## Sc3Pd2Si3 in Cmcm
DFT-r2SCAN results
mean Bader charge on scandium atoms: 1.58 e
mean Bader charge on palladium atoms: -1.24 e
mean Bader charge on silicon atoms: -0.75 e

## monoclinic Mg1 Mn1 O6 V2 in Cm
DFT-HSE06 results
magnitude of the largest Mn magnetic moment within atomic spheres: 3.98 Bohr magnetons
magnitude of the largest V magnetic moment within atomic spheres: 0.80 Bohr magnetons

## cubic B1 Rh6 Sc2 in Fm-3m
LAK results
remark: doubtful: it includes the strain energy of another functional's geometry
formation energy per atom: -0.77 eV per atom

## tetragonal Ga3 Ru1 in P4<sub>2</sub>/mnm, interstitial hydrogen (H<sub>i</sub>), at the chemical potential limit most favorable to the defect
r2SCAN with HSE06 band edges results
defect formation enthalpy with the Fermi energy at midgap: 1.08 eV

## LaY5Au4 in P4/mmm
DFT-r2SCAN results
C11: 112 GPa
C12: 48.9 GPa
C13: 41.3 GPa
C33: 85.7 GPa
C44: 31.3 GPa
C66: 28.0 GPa

## (0001) Ti<sub>2</sub>TlC MAX phase surface, top layer Tl, then Ti
DFT-r2SCAN results
workfunction: 4.30 eV

## YAg6O8Cl in Fm-3m
DFT-r2SCAN results
mean Bader charge on silver atoms: 1.05 e
mean Bader charge on yttrium atoms: 2.29 e
mean Bader charge on chlorine atoms: -0.76 e
mean Bader charge on oxygen atoms: -0.98 e

## In6WO12 in R-3
PBE0@PBE results
calculated E<sub>g</sub>: 4.33 eV

## tetragonal Cl5 Mo1 O1 Rb2 in I4mm
r2SCAN+U+rVV10 results
net magnetic moment μ: 0.00 μB per atom

## orthorhombic Ni1 Sn2 Sr1 in Cmcm
DFT-r2SCAN results
mean Bader charge on strontium atoms: 1.37 e
mean Bader charge on nickel atoms: -0.61 e
mean Bader charge on tin atoms: -0.38 e

## cubic SrSnO3 in Pm-3m, holes
HSE06 with spin–orbit coupling results
thermopower at 900 K for a doping level of 1e+18 cm⁻³: 842 μV/K
thermopower at 900 K for a doping level of 1e+19 cm⁻³: 643 μV/K
thermopower at 900 K for a doping level of 1e+20 cm⁻³: 445 μV/K
thermopower at 900 K for a doping level of 1e+21 cm⁻³: 250 μV/K

## orthorhombic Cd1 Cs1 Se3 Tb1 in Cmcm, absolute temperature 300 K
r2SCAN+rVV10 results
median mean free path of heat carriers: 13 nm
κ-weighted median phonon speed: 1.4 km/s
median relaxation time of heat-carrying phonons: 9.9 ps